AlAuN<sub>2</sub>Ti<sub>4</sub> (P-6m2)
functional: DFT-r2SCAN
cell volume (Z = 1): 105.5 Å³

Al<sub>2</sub>LaO<sub>6</sub>Sc (Imm2)
functional: MACE-MPA-0 (machine-learned potential)
cell volume: 210.9 Å³
number of atoms in the cell: 20
volume per atom: 10.54 Å³

Mg2GeO4 (I-42d)
functional: rigid-ion Morse (force field)
unit cell volume: 346.0 Å³
number of atoms in the cell: 28

Ge<sub>2</sub>In<sub>2</sub>O<sub>5</sub> (P-3m1)
functional: rVV10
volume of the unit cell (Z = 1): 125.6 Å³
volume per atom: 13.95 Å³

Ba<sub>2</sub>O<sub>6</sub>TlV (I4/m)
functional: DFT-r2SCAN
remark: doubtful
volume of the conventional unit cell: 279.3 Å³
number of formula units Z: 2
volume per atom: 13.97 Å³

HfMo<sub>8</sub>O<sub>32</sub>Zr<sub>7</sub> (I-42m)
functional: r2SCAN+U
unit-cell volume: 1010 Å³
number of formula units Z: 2

η-Ni<sub>3</sub>Ti (P6<sub>3</sub>/mmc)
functional: DFT-PBEsol
unit cell volume: 180.5 Å³
number of atoms in the cell: 16
volume per atom: 11.28 Å³

AgHg2TlSe2S2 (Cm)
functional: HISS
volume of the unit cell: 432.4 Å³
number of atoms in the cell: 16
volume per atom: 27.03 Å³

Fe<sub>2</sub>Ga<sub>5</sub>NbNi<sub>8</sub> (P4/mmm)
functional: DFT-r2SCAN
unit cell volume (Z = 1): 194.1 Å³

CaIn<sub>2</sub>LaNi<sub>4</sub> (Pmm2)
functional: DFT-r2SCAN
volume of the conventional unit cell (Z = 1): 149.3 Å³
volume per atom: 18.66 Å³

SrHCl (P4/nmm)
functional: DFT-HSE06
unit cell volume (6 atoms): 118.1 Å³

Hf<sub>2</sub>O<sub>6</sub>Ti (P-1)
functional: DFT-r2SCAN
unit cell volume: 237.1 Å³
number of formula units Z: 2